When HfTiRu (Imma) is calculated with r²SCAN, the energy above hull is 69 meV/atom, the cohesive energy is 6.29 eV/atom, the states at Fermi level is 0.86 per eV per atom, the unenhanced Sommerfeld coefficient is 6.06 mJ/(mol K²), the density is 10.6 g/cm³ and the formation energy with spin-orbit coupling is -0.516 eV/atom.